Computed values

We ran HSE06 + spin-orbit coupling on holes in C6H4Cu2N4S2 (space group P21/c) and found that its highest power factor over relaxation time (300 K) is 11 ×10¹⁰ W/(m K² s), its highest power factor over relaxation time (600 K) is 30 ×10¹⁰ W/(m K² s) and its highest power factor over relaxation time (900 K) is 43 ×10¹⁰ W/(m K² s).

We ran HSE06 + spin-orbit coupling on p-type conduction in Sr5As3O12F apatite (remark: The holes are so heavy that they may hop rather than move in bands, which the calculation assumes) and found that its highest power factor over relaxation time (300 K) is 4.0 ×10¹⁰ W/(m K² s), its highest power factor over relaxation time (600 K) is 5.3 ×10¹⁰ W/(m K² s) and its highest power factor over relaxation time (900 K) is 5.2 ×10¹⁰ W/(m K² s).

We ran r²SCAN + spin-orbit coupling on electrons as charge carriers in BiInPd2Hf2 (space group I-42d) (remark: The undoped crystal's own electrons and holes change the coefficient by 10 μV/K or more up to 10¹⁹ per cm³ at 600 K and up to 10²⁰ at 900 K, and the second set's often at heavier doping and lower temperature too. Those values hang on the gap, and on giving electrons and holes the same relaxation time. HSE06 gives these bands a gap of 0.46 eV) and found that its highest power factor over relaxation time (300 K) is 13 ×10¹⁰ W/(m K² s), its highest power factor over relaxation time (600 K) is 32 ×10¹⁰ W/(m K² s) and its highest power factor over relaxation time (900 K) is 54 ×10¹⁰ W/(m K² s).

We ran r²SCAN + spin-orbit coupling on electrons in ZnInGaTeSe3 (space group P1) and found that its highest power factor over relaxation time (300 K) is 2.2 ×10¹⁰ W/(m K² s), its highest power factor over relaxation time (600 K) is 8.9 ×10¹⁰ W/(m K² s) and its highest power factor over relaxation time (900 K) is 20 ×10¹⁰ W/(m K² s).